Calculations on Si on N's site next to Si on N's site in beta-Si3N4 [P63/m] with HSE06 (remark: Si_N–Si_N(-4) may not be converged; some electrons of Si_N–Si_N(-4) may be the host's own; shallow levels aren't counted) yield a lowest stable charge of -4 e.
With HSE06, we obtain for the complex formed by a B atom occupying a Si lattice site and a F atom occupying an O lattice site in sinoite (Si2N2O) (remark: B_Si–F_O(-2) is lower with its parts further apart; the host may rearrange around B_Si–F_O(-2); shallow levels aren't counted) a lowest stable charge of -2 e.
With HSE06, we obtain for the complex formed by a F atom occupying an O lattice site and a missing Si atom in zircon-type HfSiO4 (remark: F_O–v_Si can rearrange into a lower defect; shallow levels aren't counted) a lowest stable charge of -3 e.
With HSE06, we obtain for C on La's site in hexagonal La2O3 [P-3m1] (remark: C_La(-5) may not be converged; C_La can rearrange into a lower defect; the host may rearrange around C_La(-5); shallow levels aren't counted) a lowest stable charge of -5 e.